First-principles data

Formula, Symmetry, Functional, Result
SbAs (antimony arsenide), #160, r²SCAN, unit-cell volume (hexagonal axes) 158.9 Å³; number of atoms in the cell 6; volume per atom 26.48 Å³
MoBaF6, #166, MACE-MPA-0 (machine-learned potential), "unit-cell volume (hexagonal axes, 24 atoms) 389.1 Å³"